Simulation summary

With r2SCAN+rVV10, we obtain for BaCaSnCl6 (space group P-31c) a formation energy of -2.28 eV per atom.
Calculations on α-ThSi2-type lanthanum disilicide with HSE06+D3 yield a formation energy of -0.81 eV per atom. Experimentally, it has a formation enthalpy of -183 kJ/mol (298 K).
Calculations on BaRa3Pd2O6 (space group C2) with GAM yield a formation energy of -1.56 eV per atom.
With N12, we obtain for TiZrMo2Si2 (space group I4mm) a formation energy of -0.74 eV per atom.
With DFT-r2SCAN, we obtain for InGeBi (space group Cm) a formation energy of 0.18 eV per atom.
With DFT-r2SCAN, we obtain for Y4Cu3Sb8 (space group I-42m) a formation energy of -0.74 eV per atom.
With DFT-PBEsol, we obtain for WNi2 (space group Immm) a formation energy of -0.10 eV per atom.
With DFT-r2SCAN, we obtain for Fe8Ge2Si9 (space group P-4c2) a formation energy of -0.03 eV per atom.
With r2SCAN+rVV10, we obtain for RbUS3 (space group Pm-3m) a formation energy of -1.64 eV per atom.
Calculations on Cd4Nb2O9 (space group P-3c1) with DFT-r2SCAN yield a formation energy of -2.07 eV per atom.
With DFT-r2SCAN, we obtain for La4Ni2Zn3 (space group C2/m) a formation energy of -0.29 eV per atom.
Calculations on NiFe5 (space group P2/m) with BEEF-vdW (remark: doubtful: it includes the strain energy of another functional's geometry) yield a formation energy of 0.07 eV per atom.
Calculations on PtGeTe (space group P213) with AM05 (remark: doubtful: it includes the strain energy of another functional's geometry) yield a formation energy of -0.46 eV per atom.
Calculations on CdZn4Te5 (space group P3m1) with DFT-PBEsol yield a formation energy of -0.38 eV per atom.
Calculations on AgCuZnSnTe4 (space group I-4) with DFT-HSE06 yield a formation energy of -0.33 eV per atom.
With r2SCAN+rVV10, we obtain for CeYbSe3 (space group Cmcm) a formation energy of -2.08 eV per atom.